Ti(H$_2$PO$_4$)(PO$_4$) (P2$_1$/c)
functional: r2SCAN+rVV10
bulk elastic modulus: 44 GPa

Y$_3$Se$_4$ (Cmmm)
functional: r2SCAN
bulk elastic modulus: 58 GPa

NaLi3Fe4Mo4O20 (Cm)
functional: r2SCAN+U
bulk elastic modulus: 64 GPa

ordered MoGe$_{0.5}$Si$_{1.5}$ (Amm2)
functional: PET-MAD-S 1.6 (machine-learned potential)
bulk elastic modulus: 184 GPa